Cs5AgCl4 [P4/mmm] was studied in r2SCAN, where its density equals 4.11 g/cm³, its energy above competing phases equals 28 meV/atom and its cohesive energy equals 2.92 eV/atom.

Within r2SCAN, NiRhZnGa [I-4m2, tetragonal] is found to have a density of 9.74 g/cm³, a cohesive energy of 4.09 eV/atom and a states at Fermi level of 0.28 per eV per atom.

BaMgMnBi2 [I-4m2] was studied in r2SCAN, where its density equals 6.72 g/cm³, its energy above competing phases equals 30 meV/atom and its cohesive energy equals 2.95 eV/atom.

Within PBEsol, a (11-20) slab of MnCo [P-6m2, hexagonal] (8.5 Å thick film) (remark: doubtful) is found to have a surface energy of 3.84 J/m².

ordered Ba0.5Sr0.5Be2As2 [Cmmm, orthorhombic] was studied in r2SCAN, where its density equals 4.85 g/cm³, its energy above competing phases equals 4 meV/atom and its cohesive energy equals 3.81 eV/atom.

AlSb (under uniaxial strain of -1.5% in the [110] direction) was studied in revPBE+D3, where its calculated band gap equals 1.21 eV. In experiments on unstrained AlSb (F-43m), the band gap is 1.6 eV (300 K).

Within MACE-MPA-0 (machine-learned potential), Hf2CB [R-3m, rhombohedral] is found to have a bulk modulus of 208 GPa.

GdMg2P2 [P-3m1] was studied in r2SCAN, where its largest atomic moment equals 7.10 μB, its magnetisation equals 0.00 T, its size of the spin polarisation at Fermi level equals 0.0 % and its lead of parallel spins over the best other order equals -13 meV per magnetic atom.